HSE06+SOC gives p-type transport in BaYSe2F (space group P4/mmm, No. 123) a Seebeck coefficient S at T = 300 K and doping concentration 1e+18 cm⁻³ of 424 μV/K, a Seebeck coefficient S at T = 300 K and doping concentration 1e+19 cm⁻³ of 232 μV/K, a Seebeck coefficient S at T = 300 K and doping concentration 1e+20 cm⁻³ of 84 μV/K and a Seebeck coefficient S at T = 300 K and doping concentration 1e+21 cm⁻³ of 50 μV/K.
r2SCAN+SOC gives electrons in LaYO2Te (space group I4mm) a Seebeck coefficient S at T = 300 K and doping concentration 1e+18 cm⁻³ of -709 μV/K, a Seebeck coefficient S at T = 300 K and doping concentration 1e+19 cm⁻³ of -511 μV/K, a Seebeck coefficient S at T = 300 K and doping concentration 1e+20 cm⁻³ of -311 μV/K and a Seebeck coefficient S at T = 300 K and doping concentration 1e+21 cm⁻³ of -106 μV/K.
r2SCAN+SOC predicts that n-type carriers in As2TeSe2 (space group R-3m, No. 166) (remark: The undoped crystal's own electrons and holes change the coefficient by 10 μV/K or more up to 10¹⁹ per cm³ at 600 K and up to 10¹⁹ at 900 K, and the second set's often at heavier doping and lower temperature too. Those values hang on the gap, and on giving electrons and holes the same relaxation time. r2SCAN usually makes a gap too narrow. HSE06 gives these bands a gap of 0.52 eV) has a Seebeck coefficient S at T = 300 K and doping concentration 1e+18 cm⁻³ of -337 μV/K, a Seebeck coefficient S at T = 300 K and doping concentration 1e+19 cm⁻³ of -162 μV/K, a Seebeck coefficient S at T = 300 K and doping concentration 1e+20 cm⁻³ of -79 μV/K and a Seebeck coefficient S at T = 300 K and doping concentration 1e+21 cm⁻³ of -32 μV/K.
HSE06+SOC gives n-type carriers in PbTi(PO4)2 (space group C2/c, No. 15) a Seebeck coefficient S at T = 300 K and doping concentration 1e+18 cm⁻³ of -718 μV/K, a Seebeck coefficient S at T = 300 K and doping concentration 1e+19 cm⁻³ of -520 μV/K, a Seebeck coefficient S at T = 300 K and doping concentration 1e+20 cm⁻³ of -322 μV/K and a Seebeck coefficient S at T = 300 K and doping concentration 1e+21 cm⁻³ of -132 μV/K.
r2SCAN+SOC predicts that p-type transport in CaTa2O3(PO4)2 (space group C2/c, No. 15) has a Seebeck coefficient S at T = 300 K and doping concentration 1e+18 cm⁻³ of 650 μV/K, a Seebeck coefficient S at T = 300 K and doping concentration 1e+19 cm⁻³ of 452 μV/K, a Seebeck coefficient S at T = 300 K and doping concentration 1e+20 cm⁻³ of 257 μV/K and a Seebeck coefficient S at T = 300 K and doping concentration 1e+21 cm⁻³ of 79 μV/K.
HSE06 gives p-type transport in DyAuGe (space group P6_3mc, No. 186) a Seebeck coefficient S at T = 300 K and doping concentration 1e+18 cm⁻³ of -24 μV/K, a Seebeck coefficient S at T = 300 K and doping concentration 1e+19 cm⁻³ of -23 μV/K and a Seebeck coefficient S at T = 300 K and doping concentration 1e+20 cm⁻³ of -8 μV/K.
r2SCAN+SOC gives n-type carriers in anhydrite III (calcium sulfate) (space group P6_422, No. 181) a Seebeck coefficient S at T = 300 K and doping concentration 1e+18 cm⁻³ of -437 μV/K, a Seebeck coefficient S at T = 300 K and doping concentration 1e+19 cm⁻³ of -244 μV/K, a Seebeck coefficient S at T = 300 K and doping concentration 1e+20 cm⁻³ of -87 μV/K and a Seebeck coefficient S at T = 300 K and doping concentration 1e+21 cm⁻³ of -21 μV/K.
r2SCAN+SOC predicts that p-type transport in PbCl2-type calcium fluoride (remark: The holes are so heavy that they may hop rather than move in bands, which the calculation assumes) has a Seebeck coefficient S at T = 300 K and doping concentration 1e+18 cm⁻³ of 758 μV/K, a Seebeck coefficient S at T = 300 K and doping concentration 1e+19 cm⁻³ of 560 μV/K, a Seebeck coefficient S at T = 300 K and doping concentration 1e+20 cm⁻³ of 368 μV/K and a Seebeck coefficient S at T = 300 K and doping concentration 1e+21 cm⁻³ of 204 μV/K.
HSE06+SOC gives electrons in Sr4OF6 (space group P42/nmc) a Seebeck coefficient S at T = 300 K and doping concentration 1e+18 cm⁻³ of -416 μV/K, a Seebeck coefficient S at T = 300 K and doping concentration 1e+19 cm⁻³ of -224 μV/K and a Seebeck coefficient S at T = 300 K and doping concentration 1e+20 cm⁻³ of -74 μV/K.
r2SCAN+SOC predicts that holes in Ag2VO2(AsO4) (space group P-1) (remark: The undoped crystal's own electrons and holes change the coefficient by 10 μV/K or more up to 10¹⁸ per cm³ at 900 K, and the second set's often at heavier doping and lower temperature too. Those values hang on the gap, and on giving electrons and holes the same relaxation time. r2SCAN usually makes a gap too narrow. HSE06 gives these bands a gap of 2.88 eV; The holes are so heavy that they may hop rather than move in bands, which the calculation assumes) has a Seebeck coefficient S at T = 300 K and doping concentration 1e+18 cm⁻³ of 742 μV/K, a Seebeck coefficient S at T = 300 K and doping concentration 1e+19 cm⁻³ of 544 μV/K, a Seebeck coefficient S at T = 300 K and doping concentration 1e+20 cm⁻³ of 346 μV/K and a Seebeck coefficient S at T = 300 K and doping concentration 1e+21 cm⁻³ of 152 μV/K.
r2SCAN+SOC gives n-type carriers in YScTeO6 (space group P-31c, No. 163) a Seebeck coefficient S at T = 300 K and doping concentration 1e+18 cm⁻³ of -655 μV/K, a Seebeck coefficient S at T = 300 K and doping concentration 1e+19 cm⁻³ of -457 μV/K, a Seebeck coefficient S at T = 300 K and doping concentration 1e+20 cm⁻³ of -263 μV/K and a Seebeck coefficient S at T = 300 K and doping concentration 1e+21 cm⁻³ of -100 μV/K.
r2SCAN+SOC predicts that n-type carriers in NaTbSe2 (space group R-3m, No. 166) has a Seebeck coefficient S at T = 300 K and doping concentration 1e+18 cm⁻³ of -525 μV/K, a Seebeck coefficient S at T = 300 K and doping concentration 1e+19 cm⁻³ of -329 μV/K, a Seebeck coefficient S at T = 300 K and doping concentration 1e+20 cm⁻³ of -148 μV/K and a Seebeck coefficient S at T = 300 K and doping concentration 1e+21 cm⁻³ of -40 μV/K.